Crystal	Symmetry	Functional	Frohlich parameter (hole)	Fröhlich α for electrons
TiGe2O6	C2/c	r²SCAN	4.5	3.6